Calculated properties

| Formula | Symmetry | Method | Result |
|---|---|---|---|
| tetragonal Cs2TlLaO4 (cesium thallium lanthanum oxide) | I-4, tetragonal | r2SCAN+rVV10 | nearest neighbours (Tl–O) 2.16 Å; nearest neighbours (La–O) 2.27 Å; nearest neighbours (Cs–O) 3.00 Å |
| rhombohedral ScZnAlO4 (scandium zinc aluminum oxide) | R3m, rhombohedral | PBEsol | elastic constant C33 301.6 GPa; elastic constant C44 62.83 GPa; Poisson's ratio (Hill average) 0.331; longitudinal speed of sound in a polycrystal 7.927 km/s; transverse speed of sound in a polycrystal 3.983 km/s; elastic Debye temperature 602.7 K |